Calculated properties

formula; space group; case; functional; remark; result
Ba2HoTaO6; I4/m; -; DFT-HSE06; -; "electronic part of the relative permittivity (εel) 4.07; index of refraction (n) 2.02; birefringence Δn 0.007; reflectance R (hν < Eg) 0.114; high-frequency polarizability α∞ 18.1 Å³ per formula unit"
Fe2Ta11Se8; Pnnm; -; DFT-r2SCAN; -; magnitude of the Fe spin magnetic moment with spin-orbit coupling 2.05 Bohr magnetons
MgNiO2; R-3m; -; r2SCAN+U and HSE06; -; "electronic part of the relative permittivity (εel) 3.77; ε_ionic 6.63; index of refraction (n) 1.94; birefringence Δn 0.029; reflectance R (hν < Eg) 0.103; high-frequency polarizability α∞ 4.23 Å³ per formula unit"
Y2PdAs2; P6_3mc; -; DFT-r2SCAN; -; "interband part of Im ε(ω) at a photon energy of 3 eV 12; interband part of Im ε(ω) at a photon energy of 5 eV 9.3"
ZrSiO4 glass; -; N_i; DFT-HSE06; "this method missed its lab check; a learned potential made the glass"; "std. dev. over sites, vertical level vs. VBM, +1 → 0 0.62 eV; std. dev. over sites, vertical level vs. VBM, 0 → +1 0.44 eV; std. dev. over sites, vertical level vs. VBM, 0 → -1 0.32 eV; std. dev. over sites, vertical level vs. VBM, -1 → 0 0.41 eV; std. dev. over sites, vertical level vs. VBM, -2 → -1 0.41 eV; std. dev. over sites, vertical level vs. VBM, -2 → -3 0.63 eV"
InSb2Se4Br; C2/m; -; r2SCAN+rVV10; -; "shear modulus G 16.3 GPa; Young's modulus 41.5 GPa; Poisson's ratio 0.28; mass density 5.65 g/cc; incompressibility K 29.2 GPa; universal anisotropy index A^U 2.6"
Co3Si; P63/mmc; As substituting for Si, 1 in 6; DFT-r2SCAN; -; near-Fermi-level density of states (DOS, window half-width ≈ 0.4 eV) 1.065 states/eV per atom
Ni2AuZn; P4/mmm; -; DFT-r2SCAN; -; "elastic constant C11 235 GPa; elastic constant C12 142 GPa; elastic constant C13 156 GPa; elastic constant C33 225 GPa; elastic constant C44 104 GPa; elastic constant C66 77.7 GPa"
LiEuBi; Pnma; -; r2SCAN+rVV10; -; V/N 27.1 Å3/atom
Ca2Co2GaC; Immm; -; DFT-r2SCAN; -; "principal EFG component Vzz at the Ca site 2.64 ×10²¹ V/m²; η of the EFG at Ca 0.50; unsigned quadrupole coupling constant (QCC) of Ca 2.60 MHz; highest Ca NQR frequency 0.543 MHz; principal EFG component Vzz at the Co site 4.64 ×10²¹ V/m²; η of the EFG at Co 0.65"
BaAgAl; P2_1/c; -; DFT-r2SCAN; -; "wavelength of the reflectance dip 440 nm; reflectance R(λ_dip) 44 %"
Sc8RhPd2; C2/m; (001) surface, ending in Sc over Sc and Rh; DFT-r2SCAN; -; workfunction 2.82 eV
Ba8RhIn2; C2/m; -; DFT-r2SCAN; -; "principal EFG component Vzz at the Rh site -4.58 ×10²¹ V/m²; η of the EFG at Rh 0.13; principal EFG component Vzz at the In site 8.58 ×10²¹ V/m²; η of the EFG at In 0.26; unsigned quadrupole coupling constant (QCC) of In 160 MHz; highest In NQR frequency 26.5 MHz"
Y3InC; Pm-3m; holes; r2SCAN + SOC; The undoped crystal's own electrons and holes change the coefficient by 10 μV/K or more up to 10²⁰ per cm³ at 300 K, up to 10²⁰ at 600 K and up to 10²¹ at 900 K, and the second set's often at heavier doping and lower temperature too. Those values, of which some even have their sign reversed, hang on the overlap, and on giving electrons and holes the same relaxation time. r2SCAN can close a real gap. HSE06 gives these bands no gap; "thermoelectric power at 600 K and a carrier density of 1e+18 cm⁻³ -30 μV/K; thermoelectric power at 600 K and a carrier density of 1e+19 cm⁻³ -27 μV/K; thermoelectric power at 600 K and a carrier density of 1e+20 cm⁻³ 7 μV/K; thermoelectric power at 600 K and a carrier density of 1e+21 cm⁻³ 92 μV/K"
NaLiSnF6; P-31c; -; r2SCAN shifted to the HSE06 gap; -; "long-wavelength index of refraction 1.40; electronic part of the relative permittivity (εel) 1.96; refractive index at 589 nm 1.41; double refraction at long wavelengths 0.018; double refraction for 589 nm light 0.018; Abbe number 91"
Y2CrMnSi2C; Cm; -; DFT-r2SCAN; -; "mean local plus induced spin moment per Cr atom 2.05 Bohr magnetons; mean local plus induced spin moment per Mn atom 2.4 Bohr magnetons"
Al2CS; I-42d; Er_Al; r2SCAN with HSE06 band edges; -; luminescence band width at 300 K for capture of an electron by the defect with charge +1 0.41 eV
InY4Ga3; P4/mmm; -; PET-OMat-S (machine-learned potential); -; V/N 23.9 Å3/atom
Cm2Sb; I4/mmm; -; r2SCAN+rVV10; -; net spin moment with SOC 15.35 μB per formula unit
Sc3Co2Ge7; Cmmm; -; DFT-r2SCAN; -; "principal EFG component Vzz at the Co site -0.98 ×10²¹ V/m²; η of the EFG at Co 0.58; unsigned quadrupole coupling constant (QCC) of Co 9.95 MHz; highest Co NQR frequency 2.06 MHz"
Mn6ZnSnN2; P4/mmm; -; DFT-HSE06; -; largest local spin magnetic moment μ_spin 3.433 Bohr magnetons
TiVAl2; P4/mmm; -; DFT-r2SCAN; -; "principal EFG component Vzz at the Ti site 3.32 ×10²¹ V/m²; η of the EFG at Ti 0.00; unsigned quadrupole coupling constant (QCC) of Ti 19.8 MHz; highest Ti NQR frequency 4.24 MHz; principal EFG component Vzz at the V site 1.04 ×10²¹ V/m²; η of the EFG at V 0.00"
C16H10N4O8Zn2; P2_1/c; -; r2SCAN+rVV10; -; "n(Zn 3d) per atom summed over filled states 10; normalized first moment of the occupied Zn 3d projected density of states about the VBM -5.29 eV; n(C 2p) per atom summed over filled states 2.4; normalized first moment of the occupied C 2p projected density of states about the VBM -5.76 eV; n(O 2p) per atom summed over filled states 4.7; normalized first moment of the occupied O 2p projected density of states about the VBM -4.76 eV"
B2 YMg; Pm-3m; -; DFT-r2SCAN; -; Y 4d projected DOS at the Fermi level (states/eV per Y atom) 1.86